Simulation summary

formula & symmetry & case & functional & remark & result \\
\hline
AsITe & P3m1 & - & r2SCAN+D3(BJ) & - & calculated smallest direct gap 1.264 eV \\
CaCuN & P42/mmc & Mg on Cu's site & HSE06 & further charges may be stable & transition level above valence band (+1/0) 1.37 eV; transition level below conduction band (+1/0) 0.01 eV \\